DFT results

## C11H11IN2O2 (P-1, #2)
r2SCAN+rVV10 shifted to the HSE06 gap results
refractive index at 589 nm (nearly perpendicular to the bc plane): 1.61
refractive index at 589 nm (at 36° from b): 1.89
refractive index at 589 nm (at 36° from c): 2.70

## Na3AgZr2Se6 (C2/m, #12)
r2SCAN shifted to the HSE06 gap results
refractive index at 589 nm (perpendicular to the ab plane): 2.90
refractive index at 589 nm (along a): 3.95
refractive index at 589 nm (along b): 4.03

## BiRuSbO6 (P-31c, #163)
r2SCAN shifted to the HSE06 gap results
refractive index at 589 nm (across c): 2.34
refractive index at 589 nm (along c): 2.56

## RbTl2CaCl5 (Immm, #71)
r2SCAN shifted to the HSE06 gap + SOC results
refractive index at 589 nm (along a): 1.83
refractive index at 589 nm (along b): 1.82
refractive index at 589 nm (along c): 1.89

## CaTiGe2O7 (C2, #5)
r2SCAN shifted to the HSE06 gap results
refractive index at 589 nm (at 20° from c): 1.91
refractive index at 589 nm (along b): 1.92
refractive index at 589 nm (at 31° from a): 1.96

## TlS3Cl (P-1, #2)
r2SCAN+rVV10 shifted to the HSE06 gap results
refractive index at 589 nm (at 19° from b): 2.21
refractive index at 589 nm (at 35° from c): 2.29
refractive index at 589 nm (at 3° from a): 2.76

## Ca2AlOsO6 (P21/c, #14)
r2SCAN shifted to the HSE06 gap results
refractive index at 589 nm (at 10° from a): 2.34
refractive index at 589 nm (along b): 2.35
refractive index at 589 nm (at 45° from c): 2.46

## Na3UF7 (Cm, #8)
r2SCAN+U shifted to the HSE06 gap results
refractive index at 589 nm (at 19° from a): 1.43
refractive index at 589 nm (at 11° from b): 1.44
refractive index at 589 nm (at 18° from c): 1.45

## K2CaZr(C2O4)4·8H2O (I-4, #82)
r2SCAN+rVV10 shifted to the HSE06 gap results
refractive index at 589 nm (across c): 1.59
refractive index at 589 nm (along c): 1.58

## SrCuCo2F8 (Cmmm, #65)
r2SCAN+U shifted to the HSE06 gap results
refractive index at 589 nm (along a): 1.56
refractive index at 589 nm (along b): 1.47
refractive index at 589 nm (along c): 1.54

## trilithium tantalate (P2/c, #13)
r2SCAN shifted to the HSE06 gap results
refractive index at 589 nm (at 3° from a): 1.92
refractive index at 589 nm (along b): 1.93
refractive index at 589 nm (nearly perpendicular to the ab plane): 1.97

## K3La(BO3)2 (Pnnm)
r2SCAN shifted to the HSE06 gap results
refractive index at 589 nm (along a): 1.62
refractive index at 589 nm (along b): 1.66
refractive index at 589 nm (along c): 1.66